First-principles data

r2SCAN predicts that monoclinic Co7Ge2(10-1) (P21/m, monoclinic) has a surface energy of 1.57 J/m2. r2SCAN predicts that orthorhombic La5IrAu2 (Pbam, orthorhombic) has an absorption of a small sphere in water (400 to 700 nm) of 27 μm²/μm³ and an absorption of a small sphere in water (700 to 1350 nm) of 5.2 μm²/μm³.